* ZrTiFe2 [P4/mmm]: GGA-PBEsol volume per atom 14 A^3/atom
* Cs2HfMo3O12 [C2/c]: HSE theoretical minimum vertical gap between the valence and conduction bands 5.31 eV, theoretical band gap in the presence of spin-orbit coupling 5.27 eV, theoretical minimum vertical band gap in the presence of SOC 5.30 eV
* SrCaCuSi3 [Fmmm]: r²SCAN volume per atom 21 A^3/atom
* Rh3IrGa4 [P4/mmm]: r²SCAN ħω_p (intraband, unscreened) 5.06 eV, lowest bulk plasmon energy 19.61 eV, solar absorptance at zero transmittance 47 %, visible light transmittance of a 10 nm film 27 %, hyperbolic window width 0.00 eV, mean imaginary part of the interband dielectric function from 800 to 2500 nm 20
* zincblende BN, V_{B}-mediated Ca_{B} diffusion, 4- charge state: HSE 3D migration barrier 4.08 eV
* Ba2LaAuO6 [Fm-3m], free carriers (electrons): HSE06 + spin-orbit coupling thermopower at room temperature for a doping level of 1e+18 cm⁻³ -624 uV/K, thermopower at room temperature for a doping level of 1e+19 cm⁻³ -425 uV/K, thermopower at room temperature for a doping level of 1e+20 cm⁻³ -228 uV/K, thermopower at room temperature for a doping level of 1e+21 cm⁻³ -52 uV/K
* Li4PbNiO6 [C2]: r²SCAN+U shifted to the HSE06 gap refractive index extrapolated to infinite wavelength 2.27, high-frequency dielectric constant 5.13, refractive index at 589 nm 2.42, optical birefringence (λ → ∞) 0.121, Δn(589 nm) 0.141, Abbe coefficient 9.7
* CaHfWO6 [P-31c]: r²SCAN single-crystal elastic constant C11 267 GPa, single-crystal elastic constant C12 134 GPa, single-crystal elastic constant C13 59.3 GPa, single-crystal elastic constant C33 106 GPa, single-crystal elastic constant C44 45.5 GPa, single-crystal elastic constant C15 11.8 GPa
* Mg8Zn2In [C2/m]: r²SCAN perceptual lightness L* 93, redness (a*) 0.00, yellowness (b*) 0.00, CIELAB chroma C* 0.00
* Ag2PtO4 [C2/m]: r²SCAN formation energy per atom -0.3 eV atom⁻¹
* Cd2BeO3 [Cmc21], N-on-O substitution, 8b site (0.14, 0.19, 0.55): r²SCAN with HSE06 band edges zero-phonon line energy E_ZPL for capture of a hole by the defect with charge -1 1.66 eV, dFC (hole capture, initial charge state -1) 0.56 eV, average phonon energy ⟨ħω⟩ for hole trapping at a defect of charge -1 50 meV, lower bound on the Huang–Rhys factor S for hole capture in charge state -1 11.2, classical barrier for nonradiative hole capture in charge state -1 0.54 eV, emission maximum assuming radiative hole capture by a center of charge -1 1.10 eV
* Pd9CuAg2 [P4/mmm]: r²SCAN spin polarization at EF -9 %